Calculated properties

optPBE-vdW gives La5Nb2O12 (space group C2/m) (remark: doubtful: the cell may not be fully relaxed) a density of states within about 0.4 eV of the Fermi level of 0.111 states/eV per atom. DFT-PBEsol gives MgLi3 (space group Pm-3m) a density of states within about 0.4 eV of the Fermi level of 0.432 states/eV per atom. DFT-PBEsol predicts that Sn$_{3}$FeNi$_{12}$ (space group P4/mmm) has a density of states within about 0.4 eV of the Fermi level of 0.806 states/eV per atom, a spin polarisation near the Fermi level of -15.99 % and a largest spin moment on one atom of 2.883 μB. DFT-PBEsol gives a Fe dopant on a Mo site ($\mathrm{Fe_{Mo}}$) (site 2 of 2) in MoN (space group P6$_{3}$/mmc) (1 in every 16 substituted) a density of states within about 0.4 eV of the Fermi level of 0.419 states/eV per atom, a spin polarisation near the Fermi level of 1.00 %, a net spin moment of the cell of 3.604 μB and a largest spin moment on one atom of 2.882 μB.